Computed values

crystal; symmetry; case; method; exfoliation energy in HSE06+TS [meV/Å²]
Bi2TeS2; P321; scheme: MBD-FI, parts: layers; HSE06+TS; 12.1